Simulation summary

Formula & Space group & Functional & Result \\
\hline
triclinic Pd₅Ag₂Au₂ & P1̄ & r2SCAN meta-GGA & C11 233 GPa; C12 111 GPa; C13 127 GPa; C22 242 GPa; C23 120 GPa; C33 220 GPa \\
cubic SrZr₃O₄F₆ & Fm3̄m & r2SCAN meta-GGA & C11 253 GPa; C12 129 GPa; C44 73.7 GPa \\
triclinic Cu₂AuF₆ & P1̄ & r2SCAN meta-GGA & C11 67.2 GPa; C12 26.7 GPa; C13 36.9 GPa; C22 28.4 GPa; C23 25.0 GPa; C33 51.1 GPa \\
monoclinic Ba₃Zn₈Ga₃ & C2/m & r2SCAN meta-GGA & C46 7.8 GPa \\
orthorhombic YPtIn₂ & Cmcm & r2SCAN meta-GGA & C11 158 GPa; C12 67.9 GPa; C13 99.8 GPa; C22 167 GPa; C23 66.0 GPa; C33 122 GPa \\
orthorhombic YZrRu₆B₄ & Pmmm & r2SCAN meta-GGA & C11 430 GPa; C12 151 GPa; C13 171 GPa; C22 390 GPa; C23 205 GPa; C33 385 GPa \\
orthorhombic Mg₈IrIn₂ & Immm & r2SCAN meta-GGA & C11 118 GPa; C12 35.1 GPa; C13 10.5 GPa; C22 69.5 GPa; C23 45.0 GPa; C33 81.1 GPa \\
triclinic KGeTe₃ & P1̄ & r²SCAN+rVV10 & C24 0.5 GPa; C25 -4.6 GPa; C26 -3.1 GPa; C34 -6.7 GPa; C35 0.5 GPa; C36 2.7 GPa \\
monoclinic ScGa₂AlO₆ & C2/c & r2SCAN meta-GGA & C46 17.8 GPa \\
Ba3LaInS6 & R-3c & r²SCAN+rVV10 & C11 86.7 GPa; C12 33.0 GPa; C13 30.5 GPa; C33 121 GPa; C44 29.3 GPa; C14 2.3 GPa \\
hexagonal TbAuGe & P6₃mc & r2SCAN meta-GGA & C11 189 GPa; C12 95.5 GPa; C13 68.2 GPa; C33 118 GPa; C44 60.4 GPa \\
triclinic C₁₂H₁₄N₄S₂ & P1̄ & r²SCAN+rVV10 & C11 20.6 GPa; C12 13.2 GPa; C13 7.2 GPa; C22 18.8 GPa; C23 9.2 GPa; C33 19.9 GPa \\
CaV2O6 & C222 & r2SCAN meta-GGA & C11 127 GPa; C12 32.0 GPa; C13 40.3 GPa; C22 70.1 GPa; C23 23.9 GPa; C33 100 GPa \\
orthorhombic CaMg₄Rh & Pmma & r2SCAN meta-GGA & C44 29.1 GPa; C55 23.2 GPa; C66 34.5 GPa \\
triclinic AgSO₄ (silver(II) sulfate) & P1̄ & r2SCAN meta-GGA & C11 52.3 GPa; C12 15.5 GPa; C13 37.7 GPa; C22 50.2 GPa; C23 27.0 GPa; C33 63.6 GPa \\
monoclinic VTeSe₄ & C2/m & r²SCAN+rVV10 & C46 -3.4 GPa \\
La6P2Te3Se & C2/m & r²SCAN+rVV10 & C44 70.3 GPa; C55 31.1 GPa; C66 25.5 GPa; C15 20.4 GPa; C25 -12.3 GPa; C35 -9.9 GPa \\
monoclinic YAg₃Sc₂Te₆ & C2/m & r²SCAN+rVV10 & C46 3.6 GPa \\
monoclinic Y₅SeS₄ & C2/m & r2SCAN meta-GGA & C44 40.4 GPa; C55 59.4 GPa; C66 87.3 GPa; C15 -12.6 GPa; C25 -29.7 GPa; C35 42.7 GPa \\
orthorhombic Zr₃Pt₃Zn₂Al & Amm2 & r2SCAN meta-GGA & C11 183 GPa; C12 138 GPa; C13 143 GPa; C22 248 GPa; C23 116 GPa; C33 244 GPa \\
tetragonal Hf₂Pd₉Sb & P4/mmm & r2SCAN meta-GGA & C11 265 GPa; C12 142 GPa; C13 138 GPa; C33 254 GPa; C44 82.7 GPa; C66 97.1 GPa \\
Nb3V2W2 & C2/m & r2SCAN meta-GGA & C44 26.5 GPa; C55 47.6 GPa; C66 35.8 GPa; C15 -15.2 GPa; C25 -1.6 GPa; C35 19.4 GPa \\
wurtz-stannite AgCd₂GaSe₄ & - & r²SCAN+rVV10 and r²SCAN & C44 12.8 GPa; C55 13.4 GPa; C66 14.4 GPa \\
monoclinic C₉H₁₁Cl₂NO₂ & C2/m & r²SCAN+rVV10 & C11 46.7 GPa; C12 -0.4 GPa; C13 6.3 GPa; C22 23.6 GPa; C23 10.5 GPa; C33 15.2 GPa \\